{"compound": "Hf1 Mo1 N6 Zr4", "space_group": "C2/m", "method": "PET-OMat-S (machine-learned potential)", "shear modulus (Hill average) [GPa]": 73.38, "Young's modulus (Hill average) [GPa]": 189.5, "Poisson's ratio (Hill average)": 0.291, "longitudinal speed of sound in a polycrystal [km/s]": 5.809, "transverse speed of sound in a polycrystal [km/s]": 3.151, "elastic Debye temperature [K]": 439.1}
{"compound": "Y2Co", "space_group": "C2/m", "method": "r²SCAN", "volume [Å³ per atom]": 25.0}
{"compound": "Gd6O(CO3)6(OH)4", "space_group": "P3", "method": "PBEsol, at the ground state's structure", "estimated depth of Ce³⁺'s 5d level below the conduction band [eV]": 0.79}
{"compound": "Fe5N", "space_group": "P-6m2", "method": "r²SCAN", "magnetic moment [μB per atom]": 0.00}
{"compound": "Ba2 Cu1 Hf1 Se5", "space_group": "Cmc21", "method": "r2SCAN+rVV10", "states at the Fermi level per eV per atom of its element (Ba 5d)": 0.052, "states at the Fermi level per eV per atom of its element (Cu 3d)": 0.83, "states at the Fermi level per eV per atom of its element (Hf 5d)": 0.11, "states at the Fermi level per eV per atom of its element (Se 4p)": 0.51}
{"compound": "SrNiGe", "space_group": "P213", "method": "r²SCAN", "quadrupole coupling size (Ni) [MHz]": 0.620, "highest NQR line (Ni) [MHz]": 0.310, "field gradient Vzz (Ge) [×10²¹ V/m²]": 10.3, "field gradient's asymmetry (Ge)": 0.00, "quadrupole coupling size (Ge) [MHz]": 48.8, "highest NQR line (Ge) [MHz]": 8.13}
{"compound": "Pt3 Se5 Te5 V2", "space_group": "P1", "method": "HSE06+D3(BJ)", "density of states within about 0.4 eV of the Fermi level [states/eV per atom]": 0.230, "spin polarisation near the Fermi level [%]": 39.04, "largest spin moment on one atom [μB]": 1.515}
{"compound": "Pbcn W2C(010) on P-31m PbSb2O6(10-11)", "method": "r2SCAN+rVV10", "remark": "this method failed a lab check: work of separation", "work of separation [J/m²]": 2.94}